We ran DFT (r2SCAN) on a-ZrO$_{2}$ with a crystalline NiW metal gate, with 2 interfacial O atoms per nm² (remark: a learned potential made the glass) and found that its Φ$_{m}$,vac (separated metal slab) is 4.950 eV and its work of adhesion W$_{ad}$ for rigid separation is 3.117 J m-2. When a-ZrO$_{2}$ with a crystalline Mo$_{3}$Ru metal gate, with 7 interfacial O atoms per nm² is calculated with DFT (r2SCAN) (remark: a learned potential made the glass), the Φ$_{m}$,vac (separated metal slab) is 5.868 eV and the work of adhesion W$_{ad}$ for rigid separation is 3.311 J m-2.